r2SCAN+rVV10 gives BeGaAsTe (R3m) a net moment of 0.00 μB/atom.

r²SCAN predicts that rhombohedral Pd$_6$BP (R-3) has a field gradient Vzz (B) of 0.14 ×10²¹ V/m², a field gradient's asymmetry (B) of 0.00, a quadrupole coupling size (B) of 0.140 MHz, a highest NQR line (B) of 0.070 MHz, a field gradient Vzz (P) of 2.34 ×10²¹ V/m² and a field gradient's asymmetry (P) of 0.00.

r2SCAN+rVV10 with HSE06 band edges gives substitutional chlorine on the oxygen site in triclinic C$_{15}$H$_{15}$NO$_8$ (P-1) (2i site at (0.24, 0.18, 0.46)) a zero phonon line (hole capture at charge -1) of 2.41 eV, a relaxation energy (hole capture at charge -1) of 0.85 eV, a mean phonon energy (hole capture at charge -1) of 65 meV, a classical barrier to nonradiative capture (hole capture at charge -1) of 0.72 eV, an emission peak if radiative (hole capture at charge -1) of 1.56 eV and an emission width at 300 K (hole capture at charge -1) of 0.60 eV.

r²SCAN predicts that trigonal Cd$_2$FeBaH$_8$ (P-3m1) has a mean electron mass of 0.73 m_e.

r²SCAN predicts that monoclinic Y$_6$AsS$_5$ (C2/m) has an energy of formation of -2.20 eV/atom.

r²SCAN predicts that cubic Sn$_3$GaSb$_4$ (Pm-3m) has a spin polarisation of the current, negative for the minority spin of 0.00 %, a lowest plasma frequency of any direction of 7.62 eV, a highest plasma frequency of any direction of 7.62 eV, a resistivity times mean free path of 10.6 10⁻¹⁶ Ω m², a resistivity times mean free path, along the best axis of 10.6 10⁻¹⁶ Ω m² and a resistivity times mean free path, along the worst axis of 10.6 10⁻¹⁶ Ω m².

r²SCAN predicts that monoclinic Sc$_3$Mg$_4$S$_8$ (C2/m) has a daylight through a 10 nm film of 90 %, a width of hyperbolic range of 0.33 eV and a mean interband ε2 from 800 to 2500 nm of 0.28.

r2SCAN+rVV10 gives trigonal CuLaI (P-3m1) an electrons per atom (filled shells, La 5d) of 2.1, a band centre from the Fermi level (filled shells, La 5d) of -2.56 eV, an electrons per atom (filled shells, La 4f) of 0.2, a band centre from the Fermi level (filled shells, La 4f) of -2.25 eV, an electrons per atom (filled shells, Cu 3d) of 9.7 and a band centre from the Fermi level (filled shells, Cu 3d) of -3.27 eV.